Ba3InSb2O9 [P-3m1]
functional: r2SCAN
worst-axis ρ0λ: 158 ×10⁻¹⁶ Ω m²

Sr4AuGa [P4/mmm]
functional: r2SCAN+rVV10
worst-axis ρ0λ: 63.3 ×10⁻¹⁶ Ω m²

Au3In2Ge [Cmc21]
functional: r2SCAN
worst-axis ρ0λ: 14.9 ×10⁻¹⁶ Ω m²

CaAg4Al6 [P-6m2]
functional: r2SCAN
worst-axis ρ0λ: 21.9 ×10⁻¹⁶ Ω m²

SrIn3 [P63/mmc]
functional: r2SCAN
worst-axis ρ0λ: 17.5 ×10⁻¹⁶ Ω m²

VFe4 [P42/m]
functional: r2SCAN
worst-axis ρ0λ: 16.4 ×10⁻¹⁶ Ω m²
transport spin polarization Pt: -18 %

Rh3CuZn2 [Cmmm]
functional: r2SCAN
worst-axis ρ0λ: 9.65 ×10⁻¹⁶ Ω m²
transport spin polarization Pt: 29 %

BaAg2Sn [R-3m]
functional: r2SCAN
worst-axis ρ0λ: 61.3 ×10⁻¹⁶ Ω m²

CaCo2SiAs [I4mm]
functional: r2SCAN
worst-axis ρ0λ: 18.5 ×10⁻¹⁶ Ω m²

BaRhSb2 [Cmcm]
functional: r2SCAN+rVV10
worst-axis ρ0λ: 38.1 ×10⁻¹⁶ Ω m²

La2CuZn3 [Pmm2]
functional: r2SCAN
worst-axis ρ0λ: 17.1 ×10⁻¹⁶ Ω m²

Sc2IrIn [P4/mmm]
functional: r2SCAN
worst-axis ρ0λ: 18.5 ×10⁻¹⁶ Ω m²

Ti2IrPtCu2In2 [P-4m2]
functional: r2SCAN
worst-axis ρ0λ: 18.2 ×10⁻¹⁶ Ω m²

Y2PdGa [Amm2]
functional: r2SCAN
worst-axis ρ0λ: 34.7 ×10⁻¹⁶ Ω m²

Y2Zn4Al3 [Cmce]
functional: r2SCAN
worst-axis ρ0λ: 30.5 ×10⁻¹⁶ Ω m²

La6FeSn2 [P-62m]
functional: r2SCAN
worst-axis ρ0λ: 77.3 ×10⁻¹⁶ Ω m²